Calculated properties

r2SCAN meta-GGA run on K4BN2Cl [C2/m] finished: cell volume (Z = 2) = 333.9 Å³
r2SCAN meta-GGA run on NbO2 [Fm-3m] finished: unit-cell volume = 122.8 Å³, number of atoms in the cell = 12
HSE06 hybrid DFT run on Ti2GaP [R-3m] finished: unit cell volume (hexagonal axes) = 193.9 Å³, number of atoms in the cell = 12
RPBE run on Hf3Ti3NiAl2 [Amm2] finished: cell volume V (18 atoms) = 332.9 Å³, volume per atom = 18.50 Å³
HSEsol run on ordered AgMg2In0.125Al0.875Te4 [I-42m] finished: volume of the unit cell (128 atoms) = 4050 Å³, volume per atom = 31.64 Å³
GGA-PBEsol run on CoAlGe [P4/nmm] finished: cell volume V = 83.07 Å³, number of atoms in the cell = 6
MACE-MPA-0 (machine-learned potential) run on B19 VPt [Pmma] finished: unit cell volume = 57.27 Å³, number of atoms in the cell = 4, volume per atom = 14.32 Å³
GGA-PBEsol run on Al5P3As2 [R3m] finished: conventional cell volume (hexagonal axes) = 642.5 Å³, number of atoms in the cell = 30, volume per atom = 21.42 Å³
r2SCAN meta-GGA run on Bi4MgNb2O12 [I4/mmm] finished: cell volume (Z = 2) = 492.9 Å³
r²SCAN+U run on MgCoHfO4 [P4_122] finished: unit-cell volume = 327.3 Å³, number of formula units Z = 4
r2SCAN meta-GGA run on CaCdHf2O6 [Pmc2_1] finished: unit cell volume (20 atoms) = 251.0 Å³
GGA-PBEsol run on PdSe2 [Pbca] finished: volume of the conventional unit cell = 232.8 Å³, number of atoms in the cell = 12
DFT-LDA run on BaAl2C2 [P-3m1] finished: unit cell volume (Z = 1) = 73.86 Å³
r2SCAN meta-GGA run on Fe5GaAl2 [I4/mmm] finished: cell volume (Z = 2) = 200.6 Å³
GGA-PBEsol run on Hf2PdZn [P4/mmm] finished: cell volume V (Z = 1) = 69.79 Å³
CHGNet 0.3.0+D3(BJ) (machine-learned potential) run on Hf4ZrSe10 [C2/m] finished: unit cell volume = 722.7 Å³, number of formula units Z = 2
HSE06 hybrid DFT run on Zr4C2AsSe [P-6m2] finished: unit cell volume (Z = 1) = 129.8 Å³, volume per atom = 16.23 Å³
r2SCAN meta-GGA run on Ti12PtSn3 [Pmmm] finished: cell volume V = 278.7 Å³, number of formula units Z = 1
AM05 run on platinum disulfide (PtS2) [Fd-3m] finished: conventional cell volume (48 atoms) = 987.0 Å³, volume per atom = 20.56 Å³
r²SCAN+U run on Co2VO5 [C2/c] finished: unit-cell volume = 380.2 Å³, number of atoms in the cell = 32
GGA-PBEsol run on PbSrTi2O6 [P4mm] finished: unit cell volume = 120.2 Å³, number of formula units Z = 1, volume per atom = 12.02 Å³
r2SCAN meta-GGA run on Ra2ScReO6 [Fm-3m] finished: unit-cell volume (Z = 4) = 564.4 Å³, volume per atom = 14.11 Å³
HSE06 hybrid DFT run on LuFCl2 [C2/c] finished: unit cell volume (16 atoms) = 317.2 Å³
WC run on corundum-type indium oxide finished: volume of the unit cell (hexagonal axes) = 391.4 Å³, number of formula units Z = 6, volume per atom = 13.05 Å³